Computed values

Q: What does r2SCAN meta-GGA give for V$_4$CH$_3$ [R-3m, no. 166]?
A: The mean net atomic charge of V from Bader analysis is 0.97 e, the mean net atomic charge of C from Bader analysis is -1.77 e and the mean net atomic charge of H from Bader analysis is -0.70 e.

Task: estimate the r2SCAN meta-GGA result for the rhodium palladium boride RhPdB [C2/m, no. 12].
Answer: mean net atomic charge of Rh from Bader analysis -0.08 e, mean net atomic charge of Pd from Bader analysis -0.16 e and mean net atomic charge of B from Bader analysis 0.23 e

Q: What does r2SCAN meta-GGA give for the scandium zinc germanide Sc$_2$Zn$_3$Ge [Fmmm, no. 69]?
A: The mean net atomic charge of Sc from Bader analysis is 1.48 e, the mean net atomic charge of Zn from Bader analysis is -0.57 e and the mean net atomic charge of Ge from Bader analysis is -1.24 e.

Task: estimate the r2SCAN meta-GGA result for the calcium titanium oxide CaTiO$_3$ [R-3c, no. 167].
Answer: mean net atomic charge of Ca from Bader analysis 1.61 e, mean net atomic charge of Ti from Bader analysis 2.35 e and mean net atomic charge of O from Bader analysis -1.32 e

Q: What does r2SCAN meta-GGA give for the La-Rh-Sn compound LaRh$_4$Sn$_6$ [I-42m, no. 121]?
A: The mean net atomic charge of La from Bader analysis is 1.55 e, the mean net atomic charge of Rh from Bader analysis is -0.88 e and the mean net atomic charge of Sn from Bader analysis is 0.33 e.

Task: estimate the r2SCAN+U result for Ca3Mn2Si3O12 [I41/a].
Answer: mean net atomic charge of Ca from Bader analysis 1.62 e, mean net atomic charge of Mn from Bader analysis 1.91 e, mean net atomic charge of Si from Bader analysis 3.30 e and mean net atomic charge of O from Bader analysis -1.55 e

Task: estimate the r2SCAN meta-GGA result for RbPb2F7 [Cmmm].
Answer: mean net atomic charge of Rb from Bader analysis 0.93 e, mean net atomic charge of Pb from Bader analysis 2.04 e and mean net atomic charge of F from Bader analysis -0.72 e

Task: estimate the r2SCAN+rVV10 result for La$_3$P$_2$Se [P-3m1, no. 164].
Answer: mean net atomic charge of La from Bader analysis 1.66 e, mean net atomic charge of P from Bader analysis -1.80 e and mean net atomic charge of Se from Bader analysis -1.39 e

Q: What does r2SCAN+rVV10 give for the cesium potassium silver hydride Cs$_3$KAg$_2$H$_6$ [P-3m1, no. 164]?
A: The mean net atomic charge of Cs from Bader analysis is 0.77 e, the mean net atomic charge of K from Bader analysis is 0.79 e, the mean net atomic charge of Ag from Bader analysis is -0.03 e and the mean net atomic charge of H from Bader analysis is -0.51 e.

Task: estimate the r2SCAN+rVV10 result for Yb$_3$P$_2$S$_8$ [P-3m1, no. 164].
Answer: mean net atomic charge of Yb from Bader analysis 1.60 e, mean net atomic charge of P from Bader analysis 1.30 e and mean net atomic charge of S from Bader analysis -0.93 e

Q: What does r2SCAN+U+rVV10 give for Mn$_5$(TeO$_3$)$_4$Cl$_2$ [P2$_1$/c, no. 14]?
A: The mean net atomic charge of Mn from Bader analysis is 1.57 e, the mean net atomic charge of Te from Bader analysis is 2.33 e, the mean net atomic charge of Cl from Bader analysis is -0.75 e and the mean net atomic charge of O from Bader analysis is -1.30 e.

Q: What does r2SCAN meta-GGA give for Pd5Cu2Ag5 [C2/m]?
A: The mean net atomic charge of Pd from Bader analysis is -0.18 e, the mean net atomic charge of Cu from Bader analysis is 0.25 e and the mean net atomic charge of Ag from Bader analysis is 0.08 e.

Q: What does r2SCAN meta-GGA give for the Sr-Mg-Pd-Zn compound Sr$_2$MgPd$_4$Zn$_3$ [P-4m2, no. 115]?
A: The mean net atomic charge of Sr from Bader analysis is 1.40 e, the mean net atomic charge of Mg from Bader analysis is 1.47 e, the mean net atomic charge of Pd from Bader analysis is -1.09 e and the mean net atomic charge of Zn from Bader analysis is 0.03 e.

Task: estimate the r2SCAN+rVV10 result for RaSb$_2$Cl$_{12}$ [P1, no. 1].
Answer: mean net atomic charge of Ra from Bader analysis 1.70 e, mean net atomic charge of Sb from Bader analysis 2.35 e and mean net atomic charge of Cl from Bader analysis -0.53 e

Q: What does r2SCAN meta-GGA give for the yttrium nickel carbide Y$_4$Ni$_{13}$C$_4$ [Cmmm, no. 65]?
A: The mean net atomic charge of Y from Bader analysis is 1.72 e, the mean net atomic charge of Ni from Bader analysis is -0.22 e and the mean net atomic charge of C from Bader analysis is -1.00 e.

Q: What does r2SCAN+rVV10 give for C$_{11}$H$_9$NO$_2$Se [P-1, no. 2]?
A: The mean net atomic charge of C from Bader analysis is 0.04 e, the mean net atomic charge of H from Bader analysis is 0.10 e, the mean net atomic charge of O from Bader analysis is -1.06 e, the mean net atomic charge of N from Bader analysis is -1.30 e and the mean net atomic charge of Se from Bader analysis is 2.06 e.